Computed values

r2SCAN meta-GGA predicts that orthorhombic Y3CuAg intermetallic (space group Cmcm, no. 63) has an Y 4d partial density of states at the Fermi level per eV per Y atom of 0.71, a Cu 3d partial density of states at the Fermi level per eV per Cu atom of 0.081 and an Ag 4d partial density of states at the Fermi level per eV per Ag atom of 0.049. r2SCAN meta-GGA gives orthorhombic Ca6Au5As (calcium gold arsenide) (space group Immm, no. 71) a Ca 3d partial density of states at the Fermi level per eV per Ca atom of 0.39, an Au 5d partial density of states at the Fermi level per eV per Au atom of 0.032, an As 4s partial density of states at the Fermi level per eV per As atom of 0.016 and an As 4p partial density of states at the Fermi level per eV per As atom of 0.13.